## Eu2SiS4 [P21/m], Lu substituting for Eu (site 2 of 2), 25% Lu
PBEsol results
lattice constant a: 6.306 Å
lattice constant b: 6.342 Å
lattice constant c: 7.774 Å
mean distance from the doped site to its 6 nearest neighbours: 2.761 Å
change in volume per atom: -5.458 %